HSE06 run on ZrIrCoAl [F-43m, cubic] finished: density of states within about 0.2 eV of the Fermi level = 0.207 states/eV per atom, spin polarisation near the Fermi level = 100 %, largest spin moment on one atom = 1.614 μB
r2SCAN+rVV10 run on NbMo2Se2Te4 [P3m1, trigonal] finished: density of states within about 0.2 eV of the Fermi level = 0.492 states/eV per atom